First-principles data

With PBEsol on HSE06 bands, we obtain for n-type carriers in Si (remark: The power factor isn't converged with the carriers' mesh of wavevectors) a m*_DOS (all valleys, 300 K) of 1.1 m_0, an effective density of states (300 K) of 2.8 ×10¹⁹ per cm³, a model-predicted Seebeck coefficient α at a doping level of 1e18 cm⁻³ and T = 300 K of -420 μV K⁻¹, a highest model-predicted power factor (PF) at 300 K of 140 μW/(cm K²), an ε∞ of 11.6 and an εs of 11.6. With PBEsol on HSE06 bands + spin-orbit coupling, we obtain for positive charge carriers (holes) in B3 BeTe a m*_DOS (all valleys, 300 K) of 0.64 m_0, an effective density of states (300 K) of 1.3 ×10¹⁹ per cm³, a model-predicted Seebeck coefficient α at a doping level of 1e18 cm⁻³ and T = 300 K of 380 μV K⁻¹, a highest model-predicted power factor (PF) at 300 K of 27 μW/(cm K²), an ε∞ of 6.70 and an εs of 7.9. Calculations on n-type carriers in ordered Cd0.25Zn0.75Te (P-43m) with PBEsol on HSE06 bands + spin-orbit coupling yield a m*_DOS (all valleys, 300 K) of 0.12 m_0, an effective density of states (300 K) of 0.10 ×10¹⁹ per cm³, a model-predicted Seebeck coefficient α at a doping level of 1e18 cm⁻³ and T = 300 K of -210 μV K⁻¹, a highest model-predicted power factor (PF) at 300 K of 8.6 μW/(cm K²), an ε∞ of 7.30 and an εs of 10.0.